First-principles data

[r2SCAN meta-GGA] CGd2I (P6_3/mmc, hexagonal): percentage of the positive CTE contribution offset by negative-Grüneisen modes at 300 K (r2SCAN) = 0.00 %, fully quasi-harmonic mean linear thermal expansivity at T = 300 K computed with r2SCAN = 14.5 10⁻⁶/K, Young's modulus times the square of the r2SCAN mean linear thermal expansion coefficient at 300 K = 19.6 J/(m³ K²)
[r2SCAN meta-GGA] AlSc3Si2 (Immm, orthorhombic): percentage of the positive CTE contribution offset by negative-Grüneisen modes at 300 K (r2SCAN) = 0.00 %, fully quasi-harmonic mean linear thermal expansivity at T = 300 K computed with r2SCAN = 10.9 10⁻⁶/K
[r2SCAN meta-GGA] SrV4O10 (P-1): percentage of the positive CTE contribution offset by negative-Grüneisen modes at 300 K (r2SCAN) = 5 %, fully quasi-harmonic mean linear thermal expansivity at T = 300 K computed with r2SCAN = 6.6 10⁻⁶/K, thermoelastic relaxation strength at 300 K (r2SCAN) = 4.27 parts per thousand